DFT results

Cs4K2BiP (space group P-6m2)
functional: r2SCAN shifted to the HSE06 gap + spin-orbit coupling
computed onset energy in excess of the band gap Eg: 0.33 eV
direct optical absorption onset E_onset at 10 μm⁻¹: 1.39 eV
α at 589 nm (direct transitions only): 23 per μm
ideal PCE at 0.5 μm absorber thickness (direct transitions only): 7.5 %